{"compound": "C6H8CoO4", "space_group": "P2/c", "method": "r²SCAN+rVV10", "energy above hull (E_hull) [meV per atom]": 112, "cohesive energy (E_coh) [eV per atom]": 4.84, "density ρ [g/cm³]": 1.96}
{"compound": "Cl3PbRb", "space_group": "R-3, no. 148", "method": "r²SCAN+rVV10", "energy above hull (E_hull) [meV per atom]": 60, "cohesive energy (E_coh) [eV per atom]": 3.33, "density ρ [g/cm³]": 3.75, "energy of formation including the spin-orbit interaction [eV per atom]": -1.695}
{"compound": "Cl5K4Rb", "space_group": "C2/m, no. 12", "method": "r²SCAN+rVV10", "energy above hull (E_hull) [meV per atom]": 4, "cohesive energy (E_coh) [eV per atom]": 3.39, "density ρ [g/cm³]": 2.23}
{"compound": "rutile-type Br2Ca", "method": "r²SCAN+rVV10", "energy above hull (E_hull) [meV per atom]": 12, "cohesive energy (E_coh) [eV per atom]": 4.01, "density ρ [g/cm³]": 3.35, "measured": "Br2Ca (Pnnm): cohesive energy 259.9 kcal/mol, density 3.353 g/cm³ (given as specific gravity)"}
{"compound": "C14H12Cl3N5Os", "space_group": "C2/c, no. 15", "method": "r²SCAN+rVV10", "energy above hull (E_hull) [meV per atom]": 299, "cohesive energy (E_coh) [eV per atom]": 4.99, "density ρ [g/cm³]": 2.30, "energy of formation including the spin-orbit interaction [eV per atom]": -0.066}
{"compound": "LuSe2Tl", "space_group": "R-3m, no. 166", "method": "r²SCAN+rVV10", "energy above hull (E_hull) [meV per atom]": 0.0, "cohesive energy (E_coh) [eV per atom]": 4.63, "density ρ [g/cm³]": 8.14, "energy of formation including the spin-orbit interaction [eV per atom]": -1.501}
{"compound": "AgCe3Li4Se8", "space_group": "R-3m, no. 166", "method": "r²SCAN", "energy above hull (E_hull) [meV per atom]": 52, "cohesive energy (E_coh) [eV per atom]": 4.15, "density ρ [g/cm³]": 5.20}
{"compound": "C11H18N4O5SZn", "space_group": "P-1, no. 2", "method": "r²SCAN+rVV10", "energy above hull (E_hull) [meV per atom]": 166, "cohesive energy (E_coh) [eV per atom]": 4.53, "density ρ [g/cm³]": 1.77}